r2SCANh run on NiFe2O4 in P4122 finished: maximum on-site magnetic moment = 3.93 Bohr magnetons, magnetisation μ0M = 0.33 T, FM stabilisation energy against the most favourable competing order = -225 meV per magnetic atom [measured: NiFe2O4 (Fd-3m): ordered moment 4.73 μB (for Fe, octahedral site, neutron diffraction); NiFe2O4 (spinel, Fd-3m): saturation magnetisation 0.339 T (298 K)]
r2SCAN run on orthorhombic Ba5Sb2O10 in Cmc21, no. 36 (remark: has imaginary modes; without LO-TO splitting) finished: ω_max(Γ) = 735 cm⁻¹
r2SCAN+rVV10 run on amorphous In57Hf25Al18 oxide (remark: a learned potential made the glass; this method failed its lab check; its conductivities tend to be low) finished: harmonic (Allen-Feldman) thermal conductivity at 100 K = 0.397 W/m-K, harmonic (Allen-Feldman) thermal conductivity at 150 K = 0.534 W/m-K, harmonic (Allen-Feldman) thermal conductivity at 200 K = 0.634 W/m-K, harmonic (Allen-Feldman) thermal conductivity at 250 K = 0.705 W/m-K, harmonic (Allen-Feldman) thermal conductivity at 400 K = 0.817 W/m-K, harmonic (Allen-Feldman) thermal conductivity at 500 K = 0.851 W/m-K
r2SCAN with HSE06 band edges run on Ba3Al(BO3)3 in R-3, Ba vacancy finished: ZPL position for electron capture by a center of charge -1 = 4.44 eV, Franck–Condon relaxation energy on electron trapping by the -1 charge state = 1.19 eV, mean phonon energy ħω for electron capture at q = -1 = 90 meV, lower limit on the Huang–Rhys factor for electron capture by a center of charge -1 = 13.2, configuration-coordinate crossing-point barrier for electron capture by the -1 charge state = 2.23 eV, emission maximum assuming radiative electron capture by a center of charge -1 = 3.25 eV
r2SCAN+U run on orthorhombic InCrO4 in Cmmm, no. 65 finished: average volume per atom = 11 Å³/atom
r2SCAN+rVV10 run on triclinic Na2CdPdCl6 in P1, no. 1 finished: energy above the convex hull = 64 meV per atom, cohesive energy = 3.03 eV atom⁻¹, density ρ = 3.30 g/cm3
r2SCAN run on trigonal KSeO3F in P-3m1, no. 164 finished: mean net atomic charge of K from Bader analysis = 0.91 e, mean net atomic charge of Se from Bader analysis = 2.98 e, mean net atomic charge of O from Bader analysis = -1.08 e, mean net atomic charge of F from Bader analysis = -0.65 e
r2SCAN+rVV10 run on rhombohedral H3SI in R3m, no. 160 finished: energy spacing of the two uppermost valence bands = 0.05 eV